According to HSE06 hybrid DFT, ordered Mg0.5Cd0.5Te [R3m] has a calculated min. direct gap of 2.22 eV, a calculated electronic band gap E_g with SOC included of 1.92 eV and a calculated lowest direct energy gap with spin–orbit effects of 1.92 eV.